ZnIrSbO6 (P42nm), at 600 K by DFT (r2SCAN) => lattice thermal conductivity along the a axis 7.5 W/mK, κph ∥ b 7.5 W/mK, LTC along the c-axis 9.0 W/mK